Computed values

We ran SCAN0 on Mg2Pb2P3As in C2 and found that its cell volume (16 atoms) is 420.7 Å³.

We ran r2SCAN+rVV10 on Cs3RbK2As2 in P3m1, No. 156 and found that its conventional cell volume is 336.7 Å³ and its number of atoms in the cell is 8.

We ran r²SCAN on Pb2LaTaO6 in R-3, No. 148 and found that its cell volume V (hexagonal axes, 30 atoms) is 466.8 Å³ and its volume per atom is 15.56 Å³.

When Li3Y2Ni2Sb3 in P3m1, No. 156 is calculated with r²SCAN, the unit-cell volume is 199.4 Å³, the number of atoms in the cell is 10 and the volume per atom is 19.94 Å³.

We ran r²SCAN on NiPtSi2 in P21/m, No. 11 and found that its unit-cell volume (8 atoms) is 108.2 Å³.

We ran GGA-PBEsol on InSnO3Br in Pmmm, No. 47 and found that its cell volume V (6 atoms) is 94.88 Å³.

We ran SevenNet-0 (machine-learned potential) on BaSrAg2PSb in Imm2, No. 44 and found that its conventional cell volume is 680.8 Å³ and its number of formula units Z is 4.

We ran r²SCAN on Sc3Ni2Zn3 in P-62m, No. 189 and found that its unit cell volume is 131.7 Å³ and its number of atoms in the cell is 8.